Computed values

Task: estimate the PBEsol result for tetragonal Mg₂Rh (No. 139).
Answer: mass per unit volume 5.00 g/cm^3 and N(EF) 0.32 per eV per atom

Task: estimate the HSE06 result for orthorhombic LiHS·H₂O (No. 31).
Answer: calculated direct gap Eg^dir 5.32 eV

Task: estimate the r2SCAN result for triclinic CdMg₆S₈Zn (No. 2).
Answer: alloy formation enthalpy from the C2/m parent compounds Mg₃ZnS₄ and Mg₃CdS₄ 4.244 meV/atom

Q: What does rev-vdW-DF2 give for rhombohedral C (No. 166) (ε_biax = -1.5% in the (0001) plane)?
A: The strain perpendicular to the (0001) plane is -0.393 %.

Task: estimate the PET-OMat-S (machine-learned potential) result for half-Heusler GePdTi.
Answer: lowest q = 0 optical phonon frequency ν_opt (minus sign if imaginary) 202.6 cm⁻¹, average κL at 300 K 23.18 W/m·K and orientation-averaged phonon thermal conductivity at 300 K for isotopically pure material 24.94 W/m·K

Task: estimate the r2SCAN result for orthorhombic Fe₂KS₃ (No. 63).
Answer: mass per unit volume 2.97 g/cm^3, energy relative to competing phases -31 meV/atom and cohesive energy Ec 4.08 eV per atom
Measurements on Fe2KS3 (Cmcm) find a density of 3.04 g/cm³ (rasvumite, from X-ray cell).

Q: What does r2SCAN+rVV10 give for monoclinic Ba₃BiI₃O₃ (No. 11)?
A: The magnetic moment per atom is 0.00 Bohr magnetons per atom.

Q: What does r2SCAN+rVV10 give for tetragonal AlS₂Tl (No. 140)?
A: The formation energy from the elements is -1.01 eV per atom.

Q: What does r2SCAN+rVV10 give for tetragonal AlCl₂La₃ (No. 123)?
A: The mass per unit volume is 4.00 g/cm^3, the cohesive energy Ec is 4.40 eV per atom and the N(EF) is 0.491 per eV per atom.

Q: What does r2SCAN give for orthorhombic As₈Fe₇Zn (No. 55)?
A: The mass per unit volume is 7.06 g/cm^3, the energy relative to competing phases is 89 meV/atom, the cohesive energy Ec is 3.60 eV per atom and the N(EF) is 0.53 per eV per atom.

Task: estimate the r2SCAN result for monoclinic MgS₇Tm₄ (No. 8) (remark: 4f moments left out).
Answer: magnetic moment per atom 0.00 Bohr magnetons per atom

Task: estimate the r2SCAN result for monoclinic GaNa₃S₃ (No. 14).
Answer: mass per unit volume 2.49 g/cm^3, energy relative to competing phases -2 meV/atom and cohesive energy Ec 3.36 eV per atom